First-principles data

Compound; Space group; Theory; Result
orthorhombic Pd2In; Pnma; DFT-PBE; "unit-cell volume 204.4 Å³; number of formula units Z 4"
monoclinic Mg2WN3; C2/c; DFT-r2SCAN; "unit-cell volume (24 atoms) 283.0 Å³; volume per atom 11.79 Å³"
corundum-type Mg4Ta2O9; -; DFT-HSE06; "unit-cell volume 322.8 Å³; number of atoms in the cell 30"
monoclinic LiGaSTe; Cc; DFT-PBEsol; "unit-cell volume (16 atoms) 386.3 Å³; volume per atom 24.14 Å³"
rhombohedral V2PtC; R3m; PET-OMat-S (machine-learned potential); "unit-cell volume (hexagonal axes, Z = 3) 143.1 Å³; volume per atom 11.93 Å³"
rhombohedral YOBr; R-3m; rVV10; "unit-cell volume (hexagonal axes) 382.1 Å³; number of atoms in the cell 18"
orthorhombic Pb2TiSnO6; Pmm2; MACE-MPA-0 (machine-learned potential); "unit-cell volume (Z = 1) 137.3 Å³; volume per atom 13.73 Å³"
tetragonal CeCoPN; P4/nmm; r2SCAN+rVV10; "unit-cell volume (Z = 2) 120.7 Å³; volume per atom 15.09 Å³"
triclinic LaNi2SbO6; P-1; r2SCAN+U+rVV10; "unit-cell volume 233.0 Å³; number of atoms in the cell 20"
corundum (Al2O3); -; r2SCAN+rVV10; unit-cell volume (hexagonal axes, 30 atoms) 253.8 Å³
orthorhombic CaRhCu; Pnma; DFT-r2SCAN; "unit-cell volume (Z = 4) 217.7 Å³; volume per atom 18.14 Å³"
tetragonal BaNbRhAs2; I-4m2; DFT-PBEsol; unit-cell volume (Z = 2) 219.4 Å³